Compound, Symmetry, Theory, Monolayer E_vac − E_VBM [eV], Monolayer EA [eV], out-of-plane distance between a layer's outermost nuclei [angstrom], Layer strain upon isolation from the bulk [%], Repeat distance per layer in the bulk [angstrom], Shortest distance between atoms in adjacent layers [angstrom]
YSiTe3, "P-31m, no. 162", r2SCAN+rVV10, 5.95, 4.68, 3.87, 0.0, 7.29, 4.18